Q: What does DFT-r2SCAN give for orthorhombic TiGd2O5?
A: The magnetic moment per atom is 0.0 μ_B/atom.

Q: What does DFT-r2SCAN give for YScNiRu [F-43m]?
A: The minimum scandium–nickel bond distance d_min is 2.84 Å, the minimum yttrium–nickel bond distance d_min is 2.84 Å and the minimum yttrium–ruthenium bond distance d_min is 2.84 Å.

Q: What does DFT-r2SCAN give for Hf2Zr2Co2In5 [P2/m]?
A: The Hf-site Vzz is -13.4 ×10²¹ V/m², the asymmetry parameter η of the Hf EFG tensor is 0.73, the absolute value of the nuclear quadrupole coupling constant of hafnium is 1095 MHz, the highest zero-field quadrupole resonance frequency of the Hf nuclei is 221 MHz, the Zr-site Vzz is -6.01 ×10²¹ V/m² and the asymmetry parameter η of the Zr EFG tensor is 1.

Task: estimate the DFT-PBEsol result for bcc Fe [Im-3m].
Answer: bulk modulus 227 GPa
Experimentally, it has a bulk modulus of 169.8 GPa (293 K, soft).

Q: What does DFT-r2SCAN give for silicon dissolved at low concentration in V3GeC [Cmcm] (remark: it replaces Ge; with a chemical potential of -0.7 eV for the replaced atom)?
A: The dissolution energy from the elemental solute is -1.14 eV.

Task: estimate the derived from AMSET without the carriers' screening of phonons (r2SCAN's bands fitted to HSE06's, with spin-orbit coupling), and from the phonons' Boltzmann equation (r2SCAN) result for CdHgMg2S4 [I-42m].
Answer: peak p-type ZT at 600 K with the lattice thermal conductivity scaled from 300 K 0.243

Q: What does DFT-HSE06 give for electrons as charge carriers in PbCuTm [P6_3mc]?
A: The maximum power factor per unit relaxation time (PF/τ) at 300 K is 1.5 ×10¹⁰ W/(m K² s), the maximum power factor per unit relaxation time (PF/τ) at 600 K is 5.9 ×10¹⁰ W/(m K² s) and the maximum power factor per unit relaxation time (PF/τ) at 900 K is 12 ×10¹⁰ W/(m K² s).

Task: estimate the DFT-r2SCAN result for half-Heusler PtTiGe.
Answer: frequency of the lowest Γ-point optical mode (negative values denote imaginary frequencies) 196.9 cm^-1, average high-frequency dielectric constant 17.45, long-wavelength index of refraction (isotropic average) 4.177 and birefringence Δn (ne − no) 0.000

Task: estimate the DFT-r2SCAN result for InAu2LaGe [P4/nmm].
Answer: ρλ product along the least favorable axis 20.3 ×10⁻¹⁶ Ω m²

Q: What does DFT-r2SCAN give for a Zn2MgSSe2(100) slab [I-4m2] (film thickness 6.0 Å)?
A: The surface ionization potential is 6.0 eV.

Task: estimate the DFT-r2SCAN result for PtCo3Sc2 [R-3m].
Answer: magnetic moment per atom 0.6 μ_B/atom

Task: estimate the r2SCAN+rVV10 result for Bi2Pd2Ba [P2_1/m].
Answer: elastic constant C11 104 GPa, elastic constant C13 61.8 GPa, elastic constant C23 57.5 GPa and elastic constant C33 99.2 GPa